Simulation summary

Compound, Symmetry, Case, Method, Remark, Result, experimental value
Cu₂AgPS₄, "Pmn2₁, No. 31", -, r2SCAN, -, orientationally averaged static dielectric constant ε(0) 9.6; average polar phonon energy 33 meV; average phonon energy 27 meV, -
Au₅La₄Ge₂, "P2/m, No. 10", -, r2SCAN, -, perceptual lightness L* 77; a* value 0.00; b* (CIELAB color) 7; metric chroma C*ab 7, -
Sc4Mo2AsTe, Cmmm, -, PBEsol, -, lowest Γ-point phonon frequency excluding acoustic modes (imaginary reported as negative) -119.0 cm⁻¹, -
GaTaAs, "P4/nmm, No. 129", -, HSE06, -, calculated band-gap energy 0.00 eV, -
wurtzite AlN, -, Mg-for-Al substitution, "r²SCAN, against HSE06's band edges", -, acceptor level above the VBM 1.00 eV; distance of the deepest charge transition level from the closer band edge 1.00 eV; defect-related photoluminescence (PL) peak energy 3.95 eV; classical capture barrier 5.95 eV, -
ZrK₂As₂S₆, "P3̄, No. 147", -, r²SCAN+rVV10, -, splitting of the top two valence bands 0.23 eV, -
Cr₂MnSbO₈, "Cmmm, No. 65", -, r²SCAN+U, -, perceptual lightness L* 52; a* value -2; b* (CIELAB color) -6; metric chroma C*ab 7, -
Pt₂NdSi₂, "P4/nmm, No. 129", -, r2SCAN, -, width of the hyperbolic region 0.00 eV; average imaginary part of the interband relative permittivity (800–2500 nm) 26, -
Ag₃Cu₂, "C2/m, No. 12", -, r2SCAN, -, worst-axis ρ0λ 9.59 ×10⁻¹⁶ Ω m², -
LaCuO3, R-3c, -, r2SCAN, -, magnetic moment 0.00 Bohr magnetons per atom, -
MnS₂O₈ (100), "C2/m, No. 12", "O-terminated, with S, O and 2 O beneath, from the bulk band edges", r²SCAN+U+rVV10, -, surface ionization potential (IP) 9.69 eV, -
Ni₅Sc, "P6/mmm, No. 191", -, r2SCAN, -, ωp 4.56 eV; rms band velocity at the Fermi level 3.71 ×10⁵ m/s; ρλ 9.91 ×10⁻¹⁶ Ω m²; minimum plasma energy ħω_p 4.30 eV; plasma frequency along the direction where it is highest 5.03 eV; product of bulk resistivity and mean free path (ρ0λ) along the optimal axis 7.87 ×10⁻¹⁶ Ω m², -
Al₃PdSc₂, "R3̄m, No. 166", -, r2SCAN, "metallic, and in good metals electrons carry most of the heat", K/G 1.54; longitudinal speed of sound 6.83 km/s; transverse speed of sound 4.02 km/s; mean sound speed 4.46 km/s; T_Debye 512 K; minimal lattice thermal conductivity (k_min) 1.2 W/mK, -
Ta3Ge5As, C2, -, HSE06, -, ΔHf -0.27 eV per atom, -
MnFe, Pnma, "(102) surface, no spin", PBEsol, -, surface energy per unit area 3.56 J/m^2, -
ordered Hf₀.₅Ti₂.₅Fe₂, "P4/mmm, No. 123", -, r2SCAN, -, perceptual lightness L* 80; a* value 1; b* (CIELAB color) 0.00; metric chroma C*ab 1, -
Al₃CuLa₄O₁₂, "Im3̄m, No. 229", -, r2SCAN, -, energy above hull (E_hull) 37 meV/atom; cohesive energy (E_coh) 6.47 eV per atom; D_calc 6.72 g/cm3, -
Bi₂NdNa₃S₆, "C2/m, No. 12", -, r²SCAN shifted to the HSE06 gap, 4f levels left out, "E_onset (direct absorption, α = 1/μm) 3.30 eV; calculated blueshift of the absorption onset from the bandgap 0.41 eV; E_onset (direct absorption, α = 10/μm) 3.42 eV; direct absorption coefficient at 589 nm 0.00 per μm; ideal solar cell efficiency for a 0.5 μm thick absorber with direct absorption only 2.3 %", -
Co₂C, "Pnnm, No. 58", "uniaxially strained by +1.6% along [001], zero transverse strain", r2SCAN, -, "near-Fermi-level density of states (DOS, window half-width ≈ 0.2 eV) 0.914 states/eV per atom; E_strain 3.265 meV/atom; uniaxial stress (+ tensile, − compressive) 7.134 GPa", -
Mg2Pd13, P-1, -, r2SCAN, -, Fermi-level DOS projected onto Pd 4d orbitals (per eV per Pd atom) 1.25, -
Co₄FeSc, "F4̄3m, No. 216", -, r2SCAN, -, interband ε2 at 3 eV 15; interband ε2 at 5 eV 7.2, -
Zn₃NiRh₂, "P3̄m1, No. 164", -, PBEsol, -, "near-Fermi-level density of states (DOS, window half-width ≈ 0.4 eV) 0.567 states/eV per atom", -
AgAcSrS₃, "Cmcm, No. 63", -, r²SCAN+rVV10, -, volume 25.9 Å³ per atom, -
AlInBaF₆, "P3m1, No. 156", -, r2SCAN, -, vibrational Helmholtz energy A_vib at 50 K 46 meV/atom; vibrational Helmholtz energy A_vib at 100 K 43 meV/atom; vibrational Helmholtz energy A_vib at 200 K 26 meV/atom; vibrational Helmholtz energy A_vib at 298 K 0.0 meV/atom; vibrational Helmholtz energy A_vib at 600 K -118 meV/atom; vibrational Helmholtz energy A_vib at 1000 K -333 meV/atom, -
Ti4NiAg, Cmmm, on the lattice of Ti4PdAg, PBEsol, -, lowest Γ-point phonon frequency excluding acoustic modes (imaginary reported as negative) -99.84 cm⁻¹, -
SeO₂, "Ama2, No. 40", -, HSE06+BSE, -, Eb (lowest direct exciton) 1.171 eV; energy of the first bright exciton 4.086 eV; index of refraction at 589 nm (excitons included) 2.211, SeO2 (P42/mbc): refractive index = 1.76 (at 589 nm)
Sr₃Te₂O₉, "P6₃/mmc, No. 194", -, r2SCAN, has imaginary modes; without LO-TO splitting, highest-frequency Γ mode without LO–TO splitting 800 cm⁻¹, -
Cu3S2F2, P21/c, -, r2SCAN, -, average net Bader charge per Cu atom 0.89 e; average net Bader charge per S atom -0.59 e; average net Bader charge per F atom -0.74 e, -
CuYSi₂, "Cmcm, No. 63", -, r2SCAN, -, mean energy for a set of vacant lattice sites 0.48 eV, -
In₇ZnBa₂, "P4̄m2, No. 115", -, r2SCAN, -, Fermi-level DOS projected onto Ba 5d orbitals (per eV per Ba atom) 0.29; Fermi-level DOS projected onto Zn 3d orbitals (per eV per Zn atom) 0.007; Fermi-level DOS projected onto In 5s orbitals (per eV per In atom) 0.044; Fermi-level DOS projected onto In 5p orbitals (per eV per In atom) 0.28, -
Mn₄Sc₃Ge₄, "Immm, No. 71", -, r2SCAN, -, bulk modulus B0 92 GPa, -
Y5Au4Ga, P4/mmm, -, r2SCAN, -, ε1 at 633 nm -3.8; imaginary part of the dielectric constant at a wavelength of 633 nm 12, -